First-principles data

| formula | symmetry | method | remark | result |
|---|---|---|---|---|
| 1T'-tantalum ditelluride | - | rVV10 | - | conventional cell volume 497.5 Å³; number of atoms in the cell 18 |
| AlGaNAs | No. 156 | rev-vdW-DF2 | - | conventional cell volume (4 atoms) 68.52 Å³ |
| Pa2Ni | I4/mcm | r2SCAN meta-GGA | - | conventional cell volume (Z = 4) 243.5 Å³ |
| wurtzite ZnS | P63mc | MS-PBEl | - | conventional cell volume (4 atoms) 80.02 Å³; volume per atom 20.00 Å³ |
| scheelite lithium gadolinium fluoride | - | PBE+D3 | - | conventional cell volume 300.7 Å³; number of formula units Z 4 |
| NaMg5Nb5O21S | No. 1 | r2SCANh | - | conventional cell volume 422.4 Å³; number of formula units Z 1; volume per atom 12.80 Å³ |
| Sn2SiGeO8 | Imm2 | LAK | - | conventional cell volume (24 atoms) 252.1 Å³; volume per atom 10.50 Å³ |
| VMo2Si3C6 | P3m1 | DFT (PBEsol) | - | conventional cell volume 134.8 Å³; number of atoms in the cell 12 |
| InCuNi2 | No. 139 | MS-B86bl | - | conventional cell volume (Z = 2) 103.5 Å³ |
| ZnRuNbHf | No. 139 | DFT (PBEsol) | - | conventional cell volume 261.0 Å³; number of formula units Z 4; volume per atom 16.31 Å³ |
| SnReMoS6 | P3m1 | rev-vdW-DF2 | - | conventional cell volume 173.6 Å³; number of formula units Z 1 |
| Rh3NbTi2 | No. 123 | DFT (PBEsol) | - | conventional cell volume 88.34 Å³; number of formula units Z 1 |
| Ni3MgK4F12 | No. 229 | DFT (PBEsol) | not the ground state | conventional cell volume 511.5 Å³; number of formula units Z 2 |
| HgCs2Se2 | No. 55 | DFT (PBEsol) | - | conventional cell volume 398.9 Å³; number of formula units Z 2 |
| Au2ZnF8 | No. 124 | r2SCAN meta-GGA | - | conventional cell volume (Z = 2) 312.0 Å³ |
| SnTiTl4O6 | No. 11 | r2SCAN+U | - | conventional cell volume 403.9 Å³; number of formula units Z 2 |
| Ba2Cs2AsSb | No. 99 | PET-OMAD-S (machine-learned potential) | - | conventional cell volume 283.5 Å³; number of atoms in the cell 6 |
| fcc calcium | No. 225 | DFT (PBEsol) | - | conventional cell volume (4 atoms) 162.4 Å³; volume per atom 40.59 Å³ |
| In2Ca3S4 | No. 164 | r2SCAN+rVV10 | - | conventional cell volume 215.5 Å³; number of atoms in the cell 9 |
| Cd2Pt2SeTe3 | No. 139 | DFT (PBEsol) | - | conventional cell volume (16 atoms) 358.4 Å³; volume per atom 22.40 Å³ |
| YbLi2GeTe4 | No. 121 | r2SCAN+rVV10 | - | conventional cell volume 453.3 Å³; number of formula units Z 2 |
| cesium triborate | No. 19 | DFT (PBE) | - | conventional cell volume 521.3 Å³; number of formula units Z 4 |
| In4P3As | No. 8 | r2SCAN+D3(BJ) | - | conventional cell volume 416.9 Å³; number of formula units Z 2 |
| Mg5FeRh6 | Immm | r2SCAN meta-GGA | - | conventional cell volume (24 atoms) 346.8 Å³ |